Simulation summary

| compound | space group | case | theory | remark | result |
|---|---|---|---|---|---|
| Ti4CSb2P | P-3m1 | 121Sb Mössbauer spectrum | r2SCAN | - | Sb Mössbauer shift δ (w.r.t. InSb) 0.51 mm/s; antimony nuclear quadrupole coupling e²Qq 8.44 mm/s; principal component of the electric field gradient at the antimony site -19.3 ×10²¹ V/m²; electric field gradient asymmetry η at the antimony nucleus 0.00 |
| L12 Fe3Pt | Pm-3m | (111)-plane biaxial strain: +3% | MACE-MPA-0 (machine-learned potential) | without LO-TO splitting | highest phonon wavenumber at q = 0 (without LO–TO splitting) 217 1/cm |
| Lu4CoB13 | P4/mnc | - | r2SCAN | - | Bader volume averaged over Lu sites 11.8 Å3; Bader volume averaged over Co sites 10.1 Å3; Bader volume averaged over B sites 9.0 Å3 |
| Co2Pt5Ni5 | C2/m | gallium substituting for platinum (next to 8 Ni and 4 Pt), on 1 of 15 sublattice sites | HSEsol | doubtful: the cells may be in different spin or electronic states, so their differences needn't come from the stated change | DOS within ~0.4 eV of E_F 0.304 states/eV per atom; spin polarisation near the Fermi level -27.57 %; M_tot per cell 31.56 μ_B |
| GeTe(100) [Fm-3m] with a PbTiO3(100) [Pm-3m] overlayer | - | - | r²SCAN+rVV10 | - | work of separation per unit area 0.64 J/m2; minimum atom–atom distance between film and substrate 1.83 Å; interfacial dipole -1.48 eV |
| FrPdH2 | Cmcm | - | HSE06 | - | computed E_g (with SOC) 0.00 eV |
| GaAlSbAs | R3m | - | HSE06 | - | computed smallest direct gap 0.22 eV |
| Ca2CrN2 | C2/m | - | r2SCAN | - | V/N 16 Å3/atom |
| Bi3O3S | R-3 | hole transport | r²SCAN + spin-orbit coupling | The undoped crystal's own electrons and holes change the coefficient by 10 μV/K or more up to 10²¹ per cm³ at 300 K, up to 10²¹ at 600 K and up to 10²¹ at 900 K, and the second set's often at heavier doping and lower temperature too. Those values hang on the overlap, and on giving electrons and holes the same relaxation time. r2SCAN can close a real gap. HSE06 gives these bands no gap | Seebeck coefficient α for a doping density of 1e+18/cm³ at 900 K 6 μV K⁻¹; Seebeck coefficient α for a doping density of 1e+19/cm³ at 900 K 6 μV K⁻¹; Seebeck coefficient α for a doping density of 1e+20/cm³ at 900 K 7 μV K⁻¹; Seebeck coefficient α for a doping density of 1e+21/cm³ at 900 K 9 μV K⁻¹ |
| Sc6Pd2Si | P-62m | - | r2SCAN | - | density of states at the Fermi level 0.48 per eV per atom |
| TiHfGaAl | Pmmm | - | PBEsol | - | V/N 17 Å3/atom |
| PuCo2Si2 | I4/mmm | (101)-oriented surface, half a layer of Pu termination above Co | r2SCAN | - | local magnetic moment of the topmost Pu atoms 4.84 μ_B |
| Sr2FeNbO6 | Fm-3m | (100)-oriented surface, Sr2O2 termination above FeNbO4, from the bulk band edges | r²SCAN+U | - | surface IP 4.3 eV |
| BaCa2Si3O9 | P-1 | - | the RPA on formation and cohesion (on r²SCAN's orbitals) | - | RPA cohesive energy 6.01 eV per atom; RPA-calculated E_form -3.32 eV per atom |
| CsAs4F13 | I-4 | hole transport | HSE06 + spin-orbit coupling | The holes are so heavy that they may hop rather than move in bands, which the calculation assumes | Seebeck coefficient α for a doping density of 1e+18/cm³ at 300 K 703 μV K⁻¹; Seebeck coefficient α for a doping density of 1e+19/cm³ at 300 K 505 μV K⁻¹; Seebeck coefficient α for a doping density of 1e+20/cm³ at 300 K 308 μV K⁻¹; Seebeck coefficient α for a doping density of 1e+21/cm³ at 300 K 123 μV K⁻¹ |
| HfTaB3 | Cmcm | - | r2SCAN | - | crystallographic density D_x 12.51 g cm⁻³; ΔE vs. competing phases 18 meV atom⁻¹; cohesive energy E_c 7.55 eV per atom; D(E_F) 0.14 per eV per atom |
| SrHgGeSe4 | Ama2 | (100)-oriented surface, half a layer of Sr termination above Se, from the bulk band edges | r²SCAN+rVV10 | - | surface electron affinity 3.2 eV |
| TiTaCrRu | P4mm | - | r2SCAN | - | Re(ε) at 633 nm 16; ε_2 at 633 nm 24 |
| LaLuO3 | Pnma | +1% uniaxial strain along [100] | PBEsol | - | minimum optical phonon frequency ω_min at the Γ point (imaginary modes negative) 71.47 1/cm; mean electronic dielectric constant ε_∞ 4.778; n_∞ (orientational average) 2.186 |
| BeAl2S4 | I-42m | at 600 K | r2SCAN | - | cutoff frequency for 50% of the phonon heat transport in 100 nm grains 100 1/cm; cutoff frequency for 90% of the phonon heat transport in 100 nm grains 199 1/cm |
| Al3N2P | P3m1 | - | rev-vdW-DF2 | - | C33 309.4 GPa; C44 58.55 GPa; Poisson's ratio ν_H in the Hill approximation 0.275; H_V (empirical estimate) 9.919 GPa; polycrystalline longitudinal sound velocity 8.582 km s⁻¹; transverse wave speed c_T in a polycrystalline solid 4.780 km s⁻¹ |
| Co2(SeO3)F2 | Pnma | - | r²SCAN+U and HSE06 | - | wavenumber ν̃ of the most intense IR line 694 1/cm; band strength A of the most intense IR absorption 796 km/mol; sum of IR intensities 3197 km/mol; highest LO frequency of the IR-active modes 816 1/cm |
| TmOI | P4/nmm | - | HSE06 | - | optical dielectric constant 4.41; RI 2.10; birefringence Δn 0.175; normal-incidence reflectivity from ε_∞ 0.126; electronic polarizability 8.61 Å³ per formula unit |
| Na4CaSb2 | R-3m | - | HSE12 | - | computed energy gap 1.5 eV |